LaPt2Ni (P4/mmm) was studied in BEEF-vdW, where its unit cell volume equals 73.93 Å³ and its number of atoms in the cell equals 4. Within r2SCAN, Mg2Pt3Ge (P6_3/mmc) is found to have a volume of the conventional unit cell (12 atoms) of 198.4 Å³ and a volume per atom of 16.53 Å³.